| Formula | Symmetry | System | Functional | Remark | Lowest optical phonon at the zone centre (negative if imaginary) [cm⁻¹] |
|---|---|---|---|---|---|
| Sr4SbPBr2 | I-4m2 | at 4 GPa | r2SCAN | - | 57.68 |
| Al2GeO5 | Cmcm | - | rigid-ion Morse (force field) | doubtful: it relaxed to a cell whose proportions differ from the given one's by over 8% | 100.7 |